First-principles data

Ga2Al2As2PSb (P2); SevenNet-l3i5 (machine-learned potential); lowest ω_opt(Γ) (< 0 if imaginary): 80.04 1/cm
L21 ScCo2Sn, at a pressure of 15 GPa; HSE06 (remark: doubtful); lowest ω_opt(Γ) (< 0 if imaginary): 182.7 1/cm
PN2F5 (P1), at a pressure of 1.5 GPa; rVV10; lowest ω_opt(Γ) (< 0 if imaginary): 36.84 1/cm
RhCuTe4 (P2/m), -1.6% uniaxial strain along [100]; r2SCAN; lowest ω_opt(Γ) (< 0 if imaginary): 61.97 1/cm